Simulation summary

Formula & Symmetry & System & Theory & Remark & Result \\
\hline
tetragonal YCuSb$_2$ (102) surface & P4/nmm & - & r²SCAN & - & electron work function 4.14 eV \\
LiF(100)/AlSb(100) interface & - & - & r²SCAN+rVV10 & - & interface separation energy 0.386 J m⁻²; shortest distance across the interface 1.86 angstrom; interfacial dipole -2.56 eV \\
monoclinic Ba$_2$La(CO$_3$)$_3$F & P2$_1$/m & n-type carriers & r²SCAN + SOC & The electrons are so heavy that they may hop rather than move in bands, which the calculation assumes & Seebeck coefficient S at T = 600 K and doping concentration 1e+18 cm⁻³ -888 μV/K; Seebeck coefficient S at T = 600 K and doping concentration 1e+19 cm⁻³ -690 μV/K; Seebeck coefficient S at T = 600 K and doping concentration 1e+20 cm⁻³ -491 μV/K; Seebeck coefficient S at T = 600 K and doping concentration 1e+21 cm⁻³ -291 μV/K \\
benitoite-type BaSi$_4$O$_9$ & - & - & HSE & - & calculated E$_{gap}$ 6.19 eV \\